Calculations on Pd6 Y1 Zr1 (P4/mmm) with r²SCAN yield an energy of formation of -0.88 eV/atom.

With PBEsol, we obtain for As2 Eu1 Sb2 Sr1 (Pm) an energy of formation of -0.82 eV/atom.

Calculations on InSbSe (Pm) with r²SCAN+D3(BJ) yield an energy of formation of -0.41 eV/atom.

Calculations on In1 Pb1 Sb2 (R-3m) with AM05 yield an energy of formation of 0.03 eV/atom.

Calculations on geikielite (magnesium titanate) with PET-MAD (a learned potential that was trained on r²SCAN), at its own relaxed structure and not DFT's yield an energy of formation of -3.26 eV/atom. When MgTiO3 (R-3) is measured, the formation enthalpy is -1572.8 kJ/mol (geikelite, 298.15 K).

With LDA, we obtain for As1 Cu2 Ge1 Y1 (I4mm) (remark: doubtful: it includes the strain energy of another functional's geometry) an energy of formation of -0.53 eV/atom.

Calculations on Al1 Bi1 O2 S1 (P4mm) with RPA@r²SCAN yield an energy of formation of -1.90 eV/atom.

Calculations on B1 Dy1 Ni4 (P6/mmm) with r²SCAN yield an energy of formation of -0.49 eV/atom.

Calculations on ordered Hg<sub>0.75</sub>Zn<sub>0.25</sub>Se (R3m) with HSE06 (remark: doubtful: it includes the strain energy of another functional's geometry) yield an energy of formation of -0.43 eV/atom.

Calculations on Nb6 Pd1 Ta5 (Immm) with HSE06 (remark: doubtful: it includes the strain energy of another functional's geometry) yield an energy of formation of -0.07 eV/atom.

With r²SCAN, we obtain for Cu1 Fe3 Ge2 Zr3 (P-62m) an energy of formation of -0.43 eV/atom.

With MACE-MPA-0 (machine-learned potential), we obtain for AgCuAl3 (I4mm) an energy of formation of -0.07 eV/atom.

Calculations on calcium stannate (R-3) with r²SCAN yield an energy of formation of -2.49 eV/atom.

With r²SCAN+rVV10, we obtain for ordered Cd<sub>0.5</sub>Zn<sub>0.5</sub>Sb (P2<sub>1</sub>2<sub>1</sub>2<sub>1</sub>) an energy of formation of -0.05 eV/atom.

With r²SCAN, we obtain for Ce5 Cu1 Sn3 (P6<sub>3</sub>/mcm) an energy of formation of -0.63 eV/atom.

Calculations on Co14RhIr (P4/mmm) with r²SCAN yield an energy of formation of 0.01 eV/atom.

With r²SCAN+rVV10, we obtain for potassium tetraselenotungstate (Pnma) an energy of formation of -0.95 eV/atom.

Calculations on Sb3 Ti2 Zr3 (P6<sub>3</sub>/mcm) with r²SCAN yield an energy of formation of -0.72 eV/atom.

With PBEsol, we obtain for ordered LaTa<sub>0.5</sub>Nb<sub>0.5</sub>Se<sub>4</sub> (C2) an energy of formation of -1.16 eV/atom.

With r²SCAN, we obtain for Al5 Co1 Cu1 Fe3 (Pm) an energy of formation of -0.28 eV/atom.

Calculations on HfSc5Ru4Ga2 (I4/mmm) with OFR2 yield an energy of formation of -0.68 eV/atom.

With vdW-DF-C09, we obtain for ordered In<sub>0.75</sub>Ga<sub>0.25</sub>P<sub>0.75</sub>As<sub>0.25</sub> (Pmm2) (remark: doubtful: it includes the strain energy of another functional's geometry) an energy of formation of -0.21 eV/atom.

Calculations on Li1 Mg6 O8 Sc1 (Fm-3m) with r²SCAN+rVV10 yield an energy of formation of -3.07 eV/atom.

Calculations on BiTeF (P3m1) with r²SCAN+rVV10 yield an energy of formation of -1.25 eV/atom.